Calculated properties

Q: What does r2SCAN give for K3AlF6 (space group Fm-3m)?
A: The cell volume (Z = 4) is 623.0 Å³ and the volume per atom is 15.57 Å³.

Q: What does MACE-MPA-0 (machine-learned potential) give for Cs2Tl2Br3Cl3 (space group Fmm2)?
A: The cell volume is 1578 Å³, the number of formula units Z is 4 and the volume per atom is 39.46 Å³.

Q: What does r2SCAN give for SnGeSi₂O₈ (space group C2)?
A: The cell volume is 362.7 Å³ and the number of formula units Z is 2.

Q: What does PBEsol give for BaAu₄Sn (space group F4̄3m)?
A: The cell volume is 520.4 Å³ and the number of atoms in the cell is 24.

Task: estimate the BEEF-vdW result for Mg₂CdZn₂O₅ (space group R3̄m).
Answer: cell volume (hexagonal axes) 323.1 Å³ and number of formula units Z 3

Q: What does r2SCAN give for SrGeO₃ (strontium germanate) (space group Pm3̄m)?
A: The cell volume is 55.15 Å³, the number of formula units Z is 1 and the volume per atom is 11.03 Å³.

Q: What does LDA give for In₃GaS₆ (space group R3)?
A: The cell volume (hexagonal axes, 30 atoms) is 615.3 Å³ and the volume per atom is 20.51 Å³.

Q: What does PBEsol give for HfWV₂O₈ (space group Cmm2)?
A: The cell volume is 260.5 Å³ and the number of formula units Z is 2.